Calculated properties

With r²SCAN+rVV10, we obtain for monoclinic Mg3 Se2 Te1 in Cc, #9 a √⟨u²⟩ per Cartesian component for Mg at 0 K of 0.062 Å, a √⟨u²⟩ per Cartesian component for Te at 0 K of 0.043 Å and a √⟨u²⟩ per Cartesian component for Se at 0 K of 0.047 Å.
Calculations on Ag6GeO4(SO4) in I41/amd with r2SCAN meta-GGA yield a √⟨u²⟩ per Cartesian component for Ag at 0 K of 0.045 Å, a √⟨u²⟩ per Cartesian component for Ge at 0 K of 0.038 Å, a √⟨u²⟩ per Cartesian component for S at 0 K of 0.045 Å and a √⟨u²⟩ per Cartesian component for O at 0 K of 0.064 Å.
Calculations on tetragonal barium copper silicide (BaCu9Si4) in I4/mcm, #140 with r2SCAN meta-GGA yield a √⟨u²⟩ per Cartesian component for Ba at 0 K of 0.033 Å, a √⟨u²⟩ per Cartesian component for Cu at 0 K of 0.043 Å and a √⟨u²⟩ per Cartesian component for Si at 0 K of 0.049 Å.
Calculations on K2NiF4-type Rb2NiF4 with r²SCAN+U yield a √⟨u²⟩ per Cartesian component for Rb at 0 K of 0.048 Å, a √⟨u²⟩ per Cartesian component for Ni at 0 K of 0.041 Å and a √⟨u²⟩ per Cartesian component for F at 0 K of 0.065 Å.
Calculations on cubic W-Mo compound W3Mo in Fm-3m, #225 with r2SCAN meta-GGA yield a √⟨u²⟩ per Cartesian component for W at 0 K of 0.025 Å and a √⟨u²⟩ per Cartesian component for Mo at 0 K of 0.029 Å.
Calculations on hexagonal Ba1 La1 N7 Si4 in P63mc, #186 with r2SCAN meta-GGA yield a √⟨u²⟩ per Cartesian component for Ba at 0 K of 0.036 Å, a √⟨u²⟩ per Cartesian component for La at 0 K of 0.032 Å, a √⟨u²⟩ per Cartesian component for Si at 0 K of 0.041 Å and a √⟨u²⟩ per Cartesian component for N at 0 K of 0.055 Å.
With r2SCAN meta-GGA, we obtain for tetragonal tantalum phosphide in I41md, #109 a √⟨u²⟩ per Cartesian component for Ta at 0 K of 0.026 Å and a √⟨u²⟩ per Cartesian component for P at 0 K of 0.041 Å.
Calculations on tetragonal Cu1 P1 S3 in P42/mnm, #136 with r2SCAN meta-GGA yield a √⟨u²⟩ per Cartesian component for Cu at 0 K of 0.055 Å, a √⟨u²⟩ per Cartesian component for P at 0 K of 0.049 Å and a √⟨u²⟩ per Cartesian component for S at 0 K of 0.056 Å.
With r2SCAN meta-GGA, we obtain for monoclinic yttrium tungsten nitride (YWN3) in C2/c, #15 a √⟨u²⟩ per Cartesian component for Y at 0 K of 0.037 Å, a √⟨u²⟩ per Cartesian component for W at 0 K of 0.027 Å and a √⟨u²⟩ per Cartesian component for N at 0 K of 0.057 Å.
Calculations on orthorhombic strontium platinum oxide (SrPtO3) in Cmcm, #63 with r2SCAN meta-GGA yield a √⟨u²⟩ per Cartesian component for Sr at 0 K of 0.037 Å, a √⟨u²⟩ per Cartesian component for Pt at 0 K of 0.025 Å and a √⟨u²⟩ per Cartesian component for O at 0 K of 0.052 Å.
With r²SCAN+rVV10, we obtain for cotunnite (lead chloride) a √⟨u²⟩ per Cartesian component for Pb at 0 K of 0.043 Å and a √⟨u²⟩ per Cartesian component for Cl at 0 K of 0.062 Å.
With r2SCAN meta-GGA, we obtain for orthorhombic La1 N5 Si3 in P212121, #19 a √⟨u²⟩ per Cartesian component for La at 0 K of 0.033 Å, a √⟨u²⟩ per Cartesian component for Si at 0 K of 0.038 Å and a √⟨u²⟩ per Cartesian component for N at 0 K of 0.052 Å.
With r2SCAN meta-GGA, we obtain for rhombohedral F12 O1 Rb2 Zr3 in R-3m, #166 a √⟨u²⟩ per Cartesian component for Rb at 0 K of 0.053 Å, a √⟨u²⟩ per Cartesian component for Zr at 0 K of 0.033 Å, a √⟨u²⟩ per Cartesian component for O at 0 K of 0.053 Å and a √⟨u²⟩ per Cartesian component for F at 0 K of 0.062 Å.